First-principles data

We ran r²SCAN+rVV10 on Ba2CaYSe4 (#10) and found that its Vzz at the Ca nucleus is 0.62 ×10²¹ V/m², its asymmetry parameter of the electric field gradient at Ca is 0.15, its magnitude of the Ca quadrupole coupling constant is 0.609 MHz, its highest nuclear quadrupole resonance frequency of calcium is 0.130 MHz, its Vzz at the Y nucleus is 1.29 ×10²¹ V/m² and its asymmetry parameter of the electric field gradient at Y is 0.70.

When LaPd3PtB (#191) is calculated with r2SCAN, the Vzz at the Pd nucleus is -10.4 ×10²¹ V/m², the asymmetry parameter of the electric field gradient at Pd is 0.99, the magnitude of the Pd quadrupole coupling constant is 165 MHz, the highest nuclear quadrupole resonance frequency of palladium is 43.9 MHz, the Vzz at the B nucleus is -0.52 ×10²¹ V/m² and the asymmetry parameter of the electric field gradient at B is 0.00.